Calculated properties

formula	space group	theory	result
LiMg14InSeS15	Cm	HSE06	unit cell volume 1466 Å³; number of atoms in the cell 64
SnSi5C6	P3m1	MACE-MPA-0 (machine-learned potential)	unit cell volume 137.3 Å³; number of formula units Z 1; volume per atom 11.44 Å³
HfSeTe	Cm	rVV10	unit cell volume 520.5 Å³; number of atoms in the cell 18; volume per atom 28.92 Å³
Al2AsSb	P-4m2	PET-MAD-S 1.6 (machine-learned potential)	unit cell volume (4 atoms) 104.5 Å³; volume per atom 26.13 Å³
In2AlGa3As4Sb2	Cm	HSE06	unit cell volume (Z = 2) 644.5 Å³
zinc-blende SiGe	F-43m	optB88-vdW	unit cell volume 177.4 Å³; number of atoms in the cell 8
Mg4SSe2Te	P3m1	PET-OMAD-S (machine-learned potential)	unit cell volume (8 atoms) 214.6 Å³
Sc3TiRu4	Im-3m	PBEsol	unit cell volume (16 atoms) 246.2 Å³